crystal, symmetry, theory, result
Y6IrAs2, P-62m, r2SCAN+rVV10, Fermi-level density of states g(E_F) in the presence of SOC 0.40 per eV per atom
Sc₄Sb₂PSe, "P2/m, no. 10", DFT (r2SCAN), Fermi-level density of states g(E_F) in the presence of SOC 0.30 per eV per atom
Rh₇Bi₄S₄, "C2/m, no. 12", DFT (r2SCAN), Fermi-level density of states g(E_F) in the presence of SOC 0.57 per eV per atom
Rb6NbI12, R-3, r2SCAN+rVV10, Fermi-level density of states g(E_F) in the presence of SOC 0.78 per eV per atom
Mg2Pt5Sn, Pbam, DFT (r2SCAN), Fermi-level density of states g(E_F) in the presence of SOC 0.14 per eV per atom
AcThTe₆, "Amm2, no. 38", r2SCAN+rVV10, Fermi-level density of states g(E_F) in the presence of SOC 0.20 per eV per atom
Sc₂Hf₄C₃S₃, "C2/c, no. 15", DFT (r2SCAN), Fermi-level density of states g(E_F) in the presence of SOC 0.36 per eV per atom; atomisation energy per atom including spin-orbit effects 6.84 eV atom⁻¹
SrLaPt₂P₂, "P-3m1, no. 164", DFT (r2SCAN), Fermi-level density of states g(E_F) in the presence of SOC 0.20 per eV per atom
Ba₅Ga₅Sb, "P-6m2, no. 187", DFT (r2SCAN), Fermi-level density of states g(E_F) in the presence of SOC 0.23 per eV per atom
Sc2IrPd3Ge4, P-4m2, DFT (r2SCAN), Fermi-level density of states g(E_F) in the presence of SOC 0.49 per eV per atom
Heusler Ni₂NbSn, -, DFT (r2SCAN), Fermi-level density of states g(E_F) in the presence of SOC 0.51 per eV per atom
Tl3Cu2HgF9, P-3m1, DFT (r2SCAN), Fermi-level density of states g(E_F) in the presence of SOC 0.14 per eV per atom
Ba₂CaAu₄Sn₃, "P-4m2, no. 115", DFT (r2SCAN), Fermi-level density of states g(E_F) in the presence of SOC 0.40 per eV per atom
Hf4NiPt3, Pm, DFT (r2SCAN), Fermi-level density of states g(E_F) in the presence of SOC 0.60 per eV per atom; atomisation energy per atom including spin-orbit effects 6.53 eV atom⁻¹
Ta₃Rh₃Pd₂, "Pmmm, no. 47", DFT (r2SCAN), Fermi-level density of states g(E_F) in the presence of SOC 0.73 per eV per atom
Ba₂IrO₄, "I4₁/acd, no. 142", DFT (r2SCAN), Fermi-level density of states g(E_F) in the presence of SOC 0.33 per eV per atom